Simulation summary

CrNbN in P4/nmm, double counting: following, bands: pbesol, kelvin: 600 / PBEsol+DMFT at 600 K, paramagnetic / PM-state E_gap (DMFT): 0.0 eV / mass renormalisation factor within DMFT: 1.20 / DMFT electronic specific heat coefficient per formula unit: 2.9 mJ/(mol K²) / largest screened local moment along one axis from paramagnetic DMFT: 0.10 μ_B / largest instantaneous local magnetic moment along one axis from DMFT: 1.93 μ_B
ScNi2 (111)/SeO2 (100) stack / r2SCAN+rVV10 / minimum distance across the interface d_min: 1.86 Å / interface dipole Δ: -3.07 eV